Calculated properties

formula, space group, case, method, result
trigonal SnBiSbO₆, #163, nitrogen incorporated on the oxygen sublattice (N_O), r2SCAN with HSE06 band edges, "ZPL of the conduction-band-to-defect transition (initial charge state 0) 2.24 eV; Franck-Condon shift d_FC for capture of an electron by a center of charge 0 1.03 eV; ⟨ħω⟩ (e⁻ capture, initial q = 0) 46 meV; HR factor S, lower limit (e⁻ capture, charge state 0) 22.6; classical energy barrier to non-radiative electron capture by the defect in charge state 0 0.35 eV; vertical emission energy for radiative electron capture by the 0 state 1.21 eV"
rhombohedral Mg₃TeO₆, #148, "chlorine incorporated on the oxygen sublattice (Cl_O), crystallographic site 18f, atomic coordinates (0.03, 0.2, 0.4)", r2SCAN with HSE06 band edges, "no-phonon line energy for hole trapping by the defect in charge state 0 4.18 eV; lattice relaxation energy for hole capture by the 0 charge state 1.48 eV; mean phonon energy ħω for hole capture at q = 0 67 meV; lower bound to the Huang-Rhys S factor for hole capture at a centre in charge state 0 22.1; ΔE_b (classical, nonradiative hole capture, q = 0) 1.23 eV; emission peak energy for radiative hole capture in charge state 0 2.70 eV"